Calculated properties

4H-zinc monosulfide [P6_3mc], started as P63mc (form 2)
functional: WC
formation energy: -0.91 eV per atom
lab value: ZnS (sphalerite, F-43m): formation enthalpy -206 kJ/mol (298 K)

intermetallic Zr7Pd13 [P4/mmm]
functional: r²SCAN
formation energy: -0.78 eV per atom

intermetallic Ba2CaGa [Cmcm]
functional: PBE
formation energy: -0.19 eV per atom

cesium gold sulfide (CsAu3S2) [P-3m1]
functional: PBEsol
formation energy: -0.46 eV per atom

LaNi2Sb2 [I4/mmm]
functional: r²SCAN
formation energy: -0.70 eV per atom

TaNbC2 [P4/mmm]
functional: r²SCAN
formation energy: -0.72 eV per atom

As1 F10 N1 S2 [P2_1]
functional: r²SCAN
formation energy: -1.73 eV per atom

NaBiO2 [P63/mmc]
functional: PBE
formation energy: -1.13 eV per atom